DFT results

When Y3Tl5 (space group Cmcm) is calculated with DFT (r2SCAN), the average Bader volume per Y atom is 18.1 Å3 and the average Bader volume per Tl atom is 31.8 Å3.